Calculated properties

- CaNpBr6 (C2/m): r²SCAN+rVV10 unit-cell volume 544.3 Å³, number of formula units Z 2
- RbNaNb2O6 (Pm): MACE-MPA-0 (machine-learned potential) unit cell volume 140.1 Å³, number of formula units Z 1
- CaMo4Au2 (I4/mmm): r2SCAN cell volume V (14 atoms) 261.4 Å³
- Hg3Te2Se (Pm): Stillinger-Weber (force field) cell volume (12 atoms) 381.2 Å³
- magnesium germanium arsenide (I-42d): SevenNet-0 (machine-learned potential) unit-cell volume 408.5 Å³, number of formula units Z 4
- TiFeSi2 (Fm-3m): r2SCAN cell volume V (16 atoms) 204.2 Å³
- Pb3ZnSSe3 (Amm2): HSE03 unit-cell volume (Z = 2) 450.6 Å³, volume per atom 28.16 Å³
- CsOsF6 (R-3m): SevenNet-l3i5 (machine-learned potential) unit cell volume (hexagonal axes, 24 atoms) 460.2 Å³
- Pt4Cu5Al (P-1): PBEsol conventional cell volume 130.6 Å³, number of atoms in the cell 10
- FeIn2SnO6 (R3): PBEsol unit-cell volume (hexagonal axes) 363.6 Å³, number of formula units Z 3
- ZnSb2 (Immm): HSE06 volume of the conventional unit cell (Z = 4) 296.8 Å³
- SrAl2O4 (P63): r2SCAN volume of the conventional unit cell 577.1 Å³, number of atoms in the cell 42
- Li2InPb (Fm-3m): r2SCAN unit cell volume (16 atoms) 330.2 Å³, volume per atom 20.64 Å³
- EuGa2Se4 (Fddd): r²SCAN+D4 unit cell volume (Z = 32) 5828 Å³
- AgBiCl6 (C2): vdW-DF3-opt2 cell volume (16 atoms) 465.1 Å³
- Sr2PbB3P3O15 (C2): PBEsol cell volume V (48 atoms) 559.7 Å³
- Y5C (R-3m): r²SCAN+D3(BJ) unit cell volume (hexagonal axes) 501.5 Å³, number of atoms in the cell 18, volume per atom 27.86 Å³
- V5WRu4 (P4/mmm): r2SCAN cell volume 135.5 Å³, number of atoms in the cell 10
- lead hafnate (P4mm): SevenNet-l3i5 (machine-learned potential) cell volume V 72.62 Å³, number of formula units Z 1
- La2RhPt3Sn4 (P-4m2): BLYP conventional cell volume 245.0 Å³, number of atoms in the cell 10
- Bi9I2 (P2_1/m): r²SCAN+rVV10 unit cell volume 816.2 Å³, number of formula units Z 2
- IrO(NO3)2 (P41): r²SCAN+rVV10 cell volume (40 atoms) 531.2 Å³
- Sc11Nb3O24 (P1): HSE06 unit cell volume 429.8 Å³, number of formula units Z 1
- CsSb3F10 (Cm): r2SCAN unit cell volume 551.9 Å³, number of formula units Z 2